- tetragonal cesium superoxide: HSE06 (remark: in its own antiferromagnetic order) net magnetic moment 0.00 μB per formula unit